First-principles data

Compound & Symmetry & Functional & Result \\
\hline
PbCuLi2 & F-43m, No. 216 & DFT (PBEsol) & cell volume (Z = 4) 256.4 Å³ \\
Ti2LuCsO6 & Amm2, No. 38 & DFT (PBEsol) & unit cell volume (Z = 2) 250.1 Å³ \\
VTaSe8 & P422, No. 89 & DFT (PBE) & volume of the conventional unit cell (10 atoms) 224.7 Å³ \\
In2Ag6Ca3Sr & Pm, No. 6 & GAM & cell volume 329.5 Å³; number of atoms in the cell 12 \\